Computed values

ZrBrCl in Pnma, orthorhombic; r2SCAN+rVV10; density 4.88 g/cm³; energy above competing phases -1 meV/atom; cohesive energy 4.70 eV/atom
Na2PtH6 in P-31m; DFT-r2SCAN; density 4.12 g/cm³; energy above competing phases 176 meV/atom; cohesive energy 2.69 eV/atom
NaTcO(PO4) in Pna2_1, orthorhombic; DFT-r2SCAN; density 3.59 g/cm³; energy above competing phases 18 meV/atom; cohesive energy 5.24 eV/atom
NiFeOF3 in P-1; r2SCAN+rVV10; density 4.83 g/cm³; cohesive energy 4.71 eV/atom
U2CoSb4 in P-4m2, tetragonal; r2SCAN+rVV10; density 9.86 g/cm³; energy above competing phases -12 meV/atom; cohesive energy 4.51 eV/atom; states at Fermi level 0.76 per eV per atom
CaCrF4 in I4/mcm, tetragonal; r2SCAN+U; density 3.59 g/cm³; energy above competing phases -18 meV/atom
KNa5O3 in P-3m1, trigonal; DFT-r2SCAN; density 2.44 g/cm³; energy above competing phases 18 meV/atom; cohesive energy 2.95 eV/atom
Sc2FeAlSi in C2/m, monoclinic; DFT-r2SCAN; density 3.80 g/cm³; energy above competing phases 94 meV/atom; cohesive energy 4.70 eV/atom; states at Fermi level 0.50 per eV per atom
zirconium diselenide in Pnnm, orthorhombic; DFT-PBE; density 5.31 g/cm³; energy above competing phases 141 meV/atom; cohesive energy 5.03 eV/atom; states at Fermi level 0.00 per eV per atom; vs measured: ZrSe2 (P-3m1): cohesive energy 5.09 eV per atom (heats of formation); ZrSe2 (hexagonal, P-3m1): density 5.48 g/cm³
SrPd2Ag3 in P6/mmm, hexagonal; DFT-r2SCAN; density 8.54 g/cm³; energy above competing phases -4 meV/atom; states at Fermi level 0.28 per eV per atom
lead titanate in Cmcm, orthorhombic; r2SCAN+rVV10; density 8.24 g/cm³; energy above competing phases 16 meV/atom; cohesive energy 5.90 eV/atom; vs measured: PbTiO3 (P4mm): density 7.94 g/cm³
K2MgSnS4 in I-4, tetragonal; DFT-r2SCAN; density 2.58 g/cm³; energy above competing phases 9 meV/atom; cohesive energy 3.54 eV/atom
YTi3Ge in I4/mmm, tetragonal; optB86b-vdW; density 5.29 g/cm³
Sr2Ti2O5 in P4/mmm; DFT-PBEsol; density 4.99 g/cm³; states at Fermi level 0.37 per eV per atom
KCuS in Pnma, orthorhombic; DFT-r2SCAN; density 2.54 g/cm³; energy above competing phases -7 meV/atom; cohesive energy 3.43 eV/atom
MgRuRhSb in P4/nmm, tetragonal; DFT-r2SCAN; density 9.44 g/cm³; cohesive energy 4.43 eV/atom; states at Fermi level 0.29 per eV per atom